We ran r2SCAN+rVV10 on CsRb2OBr (P4/mmm) and found that its average volume per atom is 33.8 Å3/atom. We ran DFT (PBE) on C11b NbSi2 (I4/mmm) and found that its electronic DOS in a window of about ±0.2 eV centered on the Fermi energy is 0.325 states/eV per atom and its Fermi velocity averaged over the Fermi surface is 6.582 10⁵ m/s.